Calculated properties

TiPtRu2Si4 (Pm)
functional: MACE-MPA-0 (machine-learned potential)
remark: without LO-TO splitting
highest optical phonon frequency at Γ: 361 cm-1